Computed values

Formula	Space group	Theory	Volume of the unit cell (24 atoms) [Å³]
Re3TcC2	P63/mmc	r²SCAN	274.8